First-principles data

## SnSiO4 in Pc
rigid-ion Morse (force field) results
remark: doubtful: it relaxed to a cell whose proportions differ from the given one's by over 8%
volume of the conventional unit cell: 199.2 Å³
number of formula units Z: 2

## Mg4CdTe5 in R3m
DFT (r2SCAN) results
volume of the conventional unit cell (hexagonal axes): 1021 Å³
number of formula units Z: 3
volume per atom: 34.03 Å³

## LiV<sub>2</sub>Ru<sub>4</sub>As in #123
DFT (r2SCAN) results
volume of the conventional unit cell: 103.6 Å³
number of atoms in the cell: 8

## TiWMoC<sub>2</sub> in #160
DFT (r2SCAN) results
volume of the conventional unit cell (hexagonal axes, 15 atoms): 175.2 Å³

## SrLaPt<sub>4</sub> in #12
DFT (PBEsol) results
volume of the conventional unit cell (Z = 2): 271.9 Å³
volume per atom: 22.66 Å³

## Cs<sub>2</sub>Sc<sub>2</sub>Bi<sub>2</sub>S in #139
rVV10 results
volume of the conventional unit cell (Z = 2): 493.5 Å³

## BiAs in R3m
DFT (r2SCAN) results
volume of the conventional unit cell (hexagonal axes): 172.0 Å³
number of formula units Z: 3
volume per atom: 28.66 Å³

## ordered Hf<sub>0.8</sub>Zr<sub>0.2</sub>Ni in #123
PET-OMat-S (machine-learned potential) results
volume of the conventional unit cell (10 atoms): 161.0 Å³

## PtZn2Cu in Cmmm
MS2 results
volume of the conventional unit cell (Z = 2): 105.6 Å³

## alpha-NaNH2 in Fddd
DFT (r2SCAN) results
volume of the conventional unit cell (64 atoms): 720.0 Å³

## TaSiC<sub>2</sub> in #186
DFT (PBEsol) results
volume of the conventional unit cell: 97.58 Å³
number of atoms in the cell: 8
volume per atom: 12.20 Å³

## HP-LaPdSn
DFT (r2SCAN) results
volume of the conventional unit cell: 216.4 Å³
number of formula units Z: 3
volume per atom: 24.04 Å³

## Sr<sub>4</sub>V<sub>2</sub>O<sub>4</sub>(Se<sub>2</sub>O<sub>5</sub>)(SeO<sub>3</sub>)<sub>4</sub> in #43
PBE+U results
volume of the conventional unit cell: 4253 Å³
number of formula units Z: 8
volume per atom: 16.11 Å³

## VMo2B2 in P4/mbm
PET-OMAD-S (machine-learned potential) results
volume of the conventional unit cell (Z = 2): 106.1 Å³

## VWAl in P3m1
MACE-MPA-0 (machine-learned potential) results
volume of the conventional unit cell: 44.05 Å³
number of atoms in the cell: 3

## TlYSnS<sub>3</sub> in #156
DFT (r2SCAN) results
volume of the conventional unit cell (6 atoms): 157.5 Å³